First-principles data

C2 Si1 Ti3 (#194) by optB88-vdW → magnetic moment per formula unit 0.00 μB
Ag1 Al5 S8 (#216) by r2SCAN meta-GGA → magnetic moment per formula unit 0.00 μB
O8 Si1 Zr3 (#121) by r2SCAN meta-GGA → magnetic moment per formula unit 0.00 μB
In1 P3 Pt1 Si4 (#1) by DFT (PBEsol) → magnetic moment per formula unit 0.00 μB
Ge1 Sc4 Te4 (#87) by r2SCAN meta-GGA (remark: the magnetic order is undecided) → magnetic moment per formula unit 0.31 μB
V2O(PO4) (I41/amd) by r2SCAN meta-GGA → magnetic moment per formula unit 5.00 μB
SrSnN2 (I-42d) by r2SCAN meta-GGA → magnetic moment per formula unit 0.00 μB
Co1 Ga2 Zr6 (#189) by r2SCAN meta-GGA (remark: the magnetic order is undecided) → magnetic moment per formula unit 1.27 μB
C2 Sm2 W1 (#136) by r2SCAN meta-GGA (remark: 4f moments left out) → magnetic moment per formula unit 0.00 μB
K2LuYO4 (P2/m) by r2SCAN meta-GGA → magnetic moment per formula unit 0.00 μB
Ag1 Br4 Se1 (#15) by r2SCAN+rVV10 → magnetic moment per formula unit 0.00 μB
Bi1 Ca1 Ir1 O6 (#163) by r2SCAN meta-GGA → magnetic moment per formula unit 0.00 μB
Pd1 Te5 (#10) by r2SCAN+rVV10 → magnetic moment per formula unit 0.00 μB
As2 Cr3 Fe3 Ge1 (#189) by DFT (PBEsol) (remark: other calculations of this phase find no net moment) → magnetic moment per formula unit 4.75 μB
Li4 O5 Re1 (#2) by r2SCAN meta-GGA → magnetic moment per formula unit 1.0 μB
Ge1 O4 Pt1 (#10) by r2SCAN meta-GGA → magnetic moment per formula unit 0.00 μB
GdRhZn (Pnma) by r2SCAN meta-GGA → magnetic moment per formula unit 0.00 μB
Cl7 Mo1 Re1 (#12) by r2SCAN+rVV10 → magnetic moment per formula unit 0.00 μB
Rh2 Zn3 (#139) by r2SCAN meta-GGA → magnetic moment per formula unit 0.00 μB
Te3 Ti1 (#123) by SCAN (remark: another spin order may be lower) → magnetic moment per formula unit 2.00 μB
Fe3 Ir1 Sb8 (#10) by r2SCAN meta-GGA (remark: the magnetic order is undecided) → magnetic moment per formula unit 2.5 μB
Ga2 Mn1 Rh1 Ru2 (#12) by r2SCAN meta-GGA (remark: not the ground state) → magnetic moment per formula unit 3.32 μB
Gd2 Hf1 O5 (#62) by r2SCAN meta-GGA (remark: the magnetic order is undecided) → magnetic moment per formula unit 0.00 μB
Ce4 Cl2 O1 S4 (#36) by r2SCAN meta-GGA → magnetic moment per formula unit 4.00 μB